First-principles data

Crystal, Space group, Method, Remark, Result
InNaO, P4/mmm, DFT (PBE), -, volume of the conventional unit cell (Z = 1) 52.35 Å³; volume per atom 17.45 Å³
TiMo4, R-3m, HSE06 hybrid DFT, -, "unit-cell volume (hexagonal axes, 15 atoms) 230.8 Å³"
Heusler MnFe2Ga, -, HSE06 hybrid DFT, not the ground state; doubtful, unit cell volume 226.3 Å³; number of atoms in the cell 16
Re3CN, R3m, r2SCAN meta-GGA, -, unit cell volume (hexagonal axes) 334.8 Å³; number of atoms in the cell 30
PbSi2N4, Pm, DFT (PBE), -, unit cell volume (14 atoms) 176.4 Å³; volume per atom 12.60 Å³
InAl3Sb3As, P3m1, DFT (PBEsol), -, cell volume 231.1 Å³; number of atoms in the cell 8
Lu6AsS4, Cmcm, HSE06 hybrid DFT, -, cell volume (Z = 4) 915.4 Å³
Np2Rh2In, P4/mbm, PET-OMat-S (machine-learned potential), -, unit cell volume 208.8 Å³; number of formula units Z 2; volume per atom 20.88 Å³
boron phosphide (BP), R-3m, PBE+D3(BJ), -, "conventional cell volume (hexagonal axes, 12 atoms) 138.0 Å³"
ScYAsSb, R3m, r2SCAN meta-GGA, -, "unit cell volume (hexagonal axes, 12 atoms) 299.9 Å³; volume per atom 24.99 Å³"
ZrCu2, Cmcm, r2SCAN meta-GGA, -, volume of the unit cell (Z = 4) 182.3 Å³
Mn15CrO24, R-3, r²SCAN+U, -, unit-cell volume (hexagonal axes) 1267 Å³; number of formula units Z 3
Mg2NiPdO6, R3, LDA+U, -, "unit cell volume (hexagonal axes, Z = 3) 289.9 Å³; volume per atom 9.662 Å³"
Al3InNP2As, Pm, GFN1-xTB (tight binding), -, volume of the unit cell 159.1 Å³; number of atoms in the cell 8
BaCa2Ge3O9, P-1, r2SCAN meta-GGA, -, volume of the unit cell 430.5 Å³; number of formula units Z 2
ScAl2B5N8, Cm, r2SCAN meta-GGA, -, unit cell volume (Z = 2) 253.1 Å³; volume per atom 7.910 Å³